Task: estimate the DFT-r2SCAN result for Rb<sub>2</sub>KCu<sub>3</sub>Cl<sub>6</sub> (C2/m, No. 12).
Answer: effective mass of electrons 0.65 m₀

Q: What does r2SCAN+rVV10 give for K3PrTm2Se6 (C2/m)?
A: The Bader partial charge averaged over K sites is 0.80 e, the Bader partial charge averaged over Pr sites is 1.90 e, the Bader partial charge averaged over Tm sites is 1.92 e and the Bader partial charge averaged over Se sites is -1.35 e.

Q: What does r2SCAN with HSE06 band edges give for a film of Nb on InGaAs<sub>2</sub>(001) (remark: this method failed a lab check: a barrier's change between two contacts on one III–V crystal; this method failed a lab check: a barrier's change between two nitrides or other such compounds on Si or Ge)?
A: The Schottky barrier to the conduction band is -0.0192 eV and the Schottky barrier to the valence band is 0.538 eV.

Q: What does DFT-r2SCAN give for CsK2TaO4 (I-42m)?
A: The electric field gradient (EFG) V<sub>zz</sub> at cesium nuclei is -4.98 ×10²¹ V/m², the electric field gradient asymmetry η at the cesium nucleus is 0.00, the Cs NQCC (absolute value) is 0.413 MHz, the highest pure quadrupole resonance frequency of cesium is 0.089 MHz, the electric field gradient (EFG) V<sub>zz</sub> at potassium nuclei is 4.38 ×10²¹ V/m² and the electric field gradient asymmetry η at the potassium nucleus is 0.00.

Q: What does DFT-r2SCAN give for NbMn<sub>2</sub>Ni<sub>9</sub> (P4/mmm, No. 123)?
A: The optical dielectric constant (real part, 633 nm) is 3.6 and the imaginary relative permittivity (2nk) at 633 nm is 32.

Task: estimate the r2SCAN+rVV10 result for Rb<sub>2</sub>Po (Fm-3m, No. 225).
Answer: conduction-band density-of-states effective mass 0.27 m₀, effective density of states for electrons at T = 300 K 3.6e+18 cm⁻³, spacing of the two lowest CBs 2.75 eV, effective mass of holes 11 m₀, hole density-of-states effective mass 24 m₀ and hole effective density of states (Nv) at 300 K 2.9e+21 cm⁻³

Task: estimate the r2SCAN+rVV10 result for Cu3(SeO3)2Br2 (C2/m).
Answer: effective mass of electrons 1.60 m₀

Task: estimate the r2SCAN+rVV10 result for Cs<sub>4</sub>SnGe<sub>3</sub>Br<sub>12</sub> (Im-3m, No. 229).
Answer: effective mass of electrons 0.25 m₀